- PdEr2BaO5 (Immm): BEEF-vdW (remark: doubtful: the cell isn't fully relaxed; another spin order may be lower) net magnetic moment per formula unit 6.67 μB
- W3VSe7Te (P3m1): rMGGAC (remark: another spin order may be lower) net magnetic moment per formula unit 0.96 μB
- Ga3Mn2 (P-3m1): MS2 net magnetic moment per formula unit 3.66 μB
- bismuth scandate (R3c): r²SCAN+rVV10 net magnetic moment per formula unit 0.00 μB